Q: What does r2SCAN give for Ca8RhAu2 (C2/m)?
A: The states at Fermi level with spin-orbit coupling is 0.69 per eV per atom.